r2SCAN with HSE06 band edges predicts that a zirconium vacancy defect in Ca$_{3}$HfZr$_{2}$N$_{6}$ [C2/m] (remark: further charges may be stable) has an emission bandwidth at 300 K for hole capture by a center of charge -4 of 0.37 eV.
r2SCAN+rVV10 predicts that BSe [R$\bar{3}$m] (biaxial ε$_{∥}$ = +1%, (0001) plane) has a calculated smallest valence-to-conduction band gap at the same k-point of 3.095 eV.